First-principles data

## tetragonal LaPd2Ge2 (space group I4/mmm), element: Ge
PBEsol, harmonic results
Ge RMS thermal displacement per Cartesian direction at 298 K from PBEsol: 0.101 Å